formula  symmetry  system  method  remark  result
Na₃Ca(CO₃)(PO₄)  P2₁/m, monoclinic  -  DFT-r2SCAN  -  effective mass of electrons at an angle of 4° to the normal of the ab plane 0.75 mₑ; electron effective mass perpendicular to that direction 0.61 mₑ
ZrIr2In7  I4/mmm  -  DFT-r2SCAN  -  Zr 4d electron count per atom (filled states) 3.2; zirconium 4d band centre (filled states only, Fermi level at zero) -2.00 eV; Ir 5d electron count per atom (filled states) 8.2; iridium 5d band centre (filled states only, Fermi level at zero) -2.41 eV; In 5s electron count per atom (filled states) 1.0; indium 5s band centre (filled states only, Fermi level at zero) -6.00 eV
CaAgCdSi₂  I-4m2, tetragonal  -  DFT-PBEsol  without LO-TO splitting  ω_max(Γ) 466 1/cm
SrHfBr₆  C2/m, monoclinic  -  DFT-HSE06  -  theoretical E_g (direct) 4.26 eV; theoretical energy gap including spin-orbit interaction 3.96 eV; theoretical direct band gap with SOC 4.20 eV
HfZr₃Sb₂  P-4m2, tetragonal  -  DFT-r2SCAN  -  Fermi-level DOS including spin-orbit effects 0.59 per eV per atom
La6CoPd2  P21/c  -  DFT-r2SCAN  -  E_form -0.37 eV per atom
CaIrGe₂Si  I4mm, tetragonal  -  DFT-r2SCAN  -  Ir 5d electron count per atom (filled states) 8.2; iridium 5d band centre (filled states only, Fermi level at zero) -3.28 eV; Ge 4s electron count per atom (filled states) 1.5; germanium 4s band centre (filled states only, Fermi level at zero) -8.57 eV; Ge 4p electron count per atom (filled states) 2.8; germanium 4p band centre (filled states only, Fermi level at zero) -3.74 eV
Au₂S  Pn-3m, cubic  uniaxially strained by +0.8% along [111]  DFT-HSE06  -  theoretical band-gap energy 3.01 eV
BaMgSb₂  I4/mmm, tetragonal  -  r²SCAN+rVV10  -  CIELAB lightness 55; color coordinate a* -1; CIELAB b* -15; CIELAB chroma C* 15
Ba2VSi2O8  P4bm  -  r²SCAN+U  -  hole effective mass in the ab plane 6.5 mₑ
Li₆VAt₈  Fm-3m, cubic  -  r²SCAN+rVV10  -  average Bader volume of Li 4.3 Å3; average Bader volume of V 14.6 Å3; average Bader volume of At 52.2 Å3
Ra₃Y₂Cu₂PtO₁₀  C2/m, monoclinic  -  r²SCAN+U  -  Cu-projected spin moment magnitude from a calculation with spin-orbit coupling 0.63 Bohr magnetons